Calculated properties

r2SCAN meta-GGA predicts that B2 TiOs has a density of states within about 0.2 eV of the Fermi level of 0.163 states/eV per atom and a mean Fermi velocity of 7.590 10⁵ m/s.

derived from perturbation theory for the dielectric response (r²SCAN) gives cubic Ra4PtSe3 in Pm-3m, No. 221 a largest principal refractive index of 2.39 and a mean Born charge of Pt of -2.29 e.

HSE (25% exact exchange in Si, 33% in Ge) gives Si with 20% Ge, doped with 10^19.4 cm⁻³ Ga, grown at 650 °C an acceptor level of 0.0430 eV.

r2SCAN meta-GGA predicts that a tetragonal CaRhSi3(1 0 3) slab in I4mm, No. 107 has a surface energy of 1.23 J/m2.